{"compound": "MnBa₂TeO₆", "space_group": "#139", "method": "PBEsol", "remark": "not the ground state", "total magnetic moment [μB per formula unit]": 4.99}
{"compound": "V12W3Mo", "space_group": "P4/mmm", "method": "r²SCAN", "magnetic moment per formula unit [μB]": 4.13}
{"compound": "NiNa₃O₄", "space_group": "#13", "method": "r²SCAN+U", "remark": "the magnetic order is undecided", "total spin moment [μB/formula unit]": 1.00}
{"compound": "K4AuTlSn3", "space_group": "P1", "method": "r²SCAN", "net moment per formula unit [μB]": 0.00}
{"compound": "IrBa₃O₆", "space_group": "#12", "method": "r²SCAN", "net magnetic moment per f.u. [μB]": 0.00}
{"compound": "α-Fe₂O₃", "space_group": "#167", "method": "rSCAN", "magnetic moment [μB/formula unit]": 0.00}
{"compound": "Ni₃CdCs₄F₁₂", "space_group": "#166", "method": "r²SCAN", "remark": "other calculations of this phase find no net moment", "magnetic moment per formula unit [μB]": 6.0}
{"compound": "MnSi", "space_group": "#14", "method": "r²SCAN", "net moment [μB/formula unit]": 1.93}